First-principles data

quartz-type AsGaO$_{4}$ by vdW-DF2 -> theoretical bandgap energy 2.63 eV
sodium terbium yttrium sulfide Na$_{4}$TbY$_{3}$S$_{8}$ [R$\bar{3}$m] by r2SCAN shifted to the HSE06 gap -> long-wavelength index of refraction 2.21, electronic contribution to the dielectric constant 4.87, optical constant n at 589 nm 2.31, birefringence Δn at long wavelengths 0.107, birefringence at a wavelength of 589 nm 0.132, Abbe number (ν$_{d}$) 16
Ba$_{4}$Fe$_{2}$O$_{16}$Si$_{3}$Zn$_{3}$ [P2$_{1}$] by hybrid DFT (HSE06) -> theoretical bandgap energy 3.16 eV
cubic Sc2O3 [Ia-3], N on O's site next to a vacancy of O by DFT (r2SCAN) -> binding energy E$_{b}$ for (N$_{O}$-Va$_{O}$) (q = +4) from N$_{O}$ (q = +2) + Va$_{O}$ (q = +2) (positive if bound) -0.44 eV, binding energy E$_{b}$ for (N$_{O}$-Va$_{O}$) (q = +2) from N$_{O}$ (q = 0) + Va$_{O}$ (q = +2) (positive if bound) 0.29 eV, binding energy E$_{b}$ for (N$_{O}$-Va$_{O}$) (q = +1) from N$_{O}$ (q = -1) + Va$_{O}$ (q = +2) (positive if bound) 0.84 eV, binding energy E$_{b}$ for (N$_{O}$-Va$_{O}$) (q = 0) from N$_{O}$ (q = -1) + Va$_{O}$ (q = +1) (positive if bound) 0.40 eV, binding energy E$_{b}$ for (N$_{O}$-Va$_{O}$) (q = -1) from N$_{O}$ (q = -1) + Va$_{O}$ (q = 0) (positive if bound) 0.07 eV
zinc-blende CdS [F$\bar{4}$3m], F substituting for S by hybrid DFT (HSE06) (remark: further charges may be stable) -> (+1/0) charge transition level above the VBM 2.08 eV, (+1/0) charge transition level below the CBM 0.03 eV [lab value: CdS (P63mc): defect level below the conduction band 35 meV (for F, donor, S site), defect level below the conduction band 35 meV (for F, donor, anion site)]
indium aluminum oxide InAlO$_{3}$ [P6$_{3}$/mmc], vacant O site, 4f position, fractional coordinates 1/3, 2/3, 0.09 by hybrid DFT (HSE06) (remark: further charges may be stable) -> (+2/+1) charge transition level above the VBM 2.47 eV, (+2/+1) charge transition level below the CBM 1.58 eV, (+1/0) charge transition level above the VBM 2.72 eV, (+1/0) charge transition level below the CBM 1.34 eV
Sc-Fe-Co compound Sc$_{6}$FeCo [I4/mmm] by DFT (r2SCAN) -> electric field gradient V$_{zz}$ at Fe 1.04 ×10²¹ V/m², Fe-site field-gradient asymmetry parameter 0.00, electric field gradient V$_{zz}$ at Co 1.04 ×10²¹ V/m², Co-site field-gradient asymmetry parameter 0.00, Co NQCC (absolute value) 10.5 MHz, highest zero-field quadrupole resonance frequency of the Co nuclei 2.26 MHz
B19 MoIr [Pmma] by DFT (r2SCAN) (remark: doubtful: two programs disagree under PBEsol) -> optical constant n at 589 nm 5.026, extinction coefficient κ (λ = 589 nm) 3.036, extinction coefficient κ (λ = 193 nm) 2.972
C$_{13}$H$_{11}$ClO$_{3}$S [P$\bar{1}$] by r2SCAN+rVV10 -> theoretical bandgap energy 3.74 eV
Ir-Cu-In compound IrCuIn$_{4}$ [I4/mcm] by DFT (r2SCAN) -> occupation n_5p per In atom 2.0, In 5p-band center vs. E$_{F}$ (occupied states) -3.71 eV
GeS$_{3}$Se$_{3}$Zr$_{2}$ [P3m1], +1.5% biaxial strain in (10$\bar{1}$0), no Poisson relaxation by hybrid DFT (HSE06) -> theoretical bandgap energy 0.54 eV
LaY2In3 [P4/mmm] by DFT (r2SCAN) -> bulk modulus B 58 GPa
TaNbPt2 [Cmmm] by DFT (r2SCAN) (remark: metallic, and in good metals electrons carry most of the heat) -> electronic heat conductivity λ$_{e}$ at 300 K by the Wiedemann–Franz–Lorenz law 73 W/m-K, K/G 2.04, longitudinal acoustic velocity 5.00 km s⁻¹, shear wave velocity 2.72 km s⁻¹, Debye-averaged speed of sound 3.04 km s⁻¹, T$_{Debye}$ 358 K, minimum phonon thermal conductivity 0.91 W/m-K
B2CS [I-42d], P on C's site, in the growth that favours it most by r2SCAN with HSE06 band edges -> formation energy at the VBM for charge state +1 0.52 eV, formation energy at the VBM for charge state 0 2.67 eV
zirconium titanium palladium silicide ZrTi$_{2}$PdSi$_{4}$ [Pm], (010)-plane biaxial strain: +2.4% by DFT (r2SCAN) -> longest Ti bond length in the first coordination shell 3.053 Å, lattice strain perpendicular to the (010) planes -1.986 %
Y-Rh-In compound YRhIn [P$\bar{6}$2m], (10$\bar{1}$0) surface, d$_{slab}$ = 19.2 Å by PET-OMat-S (machine-learned potential) -> surface formation energy 1.08 J/m2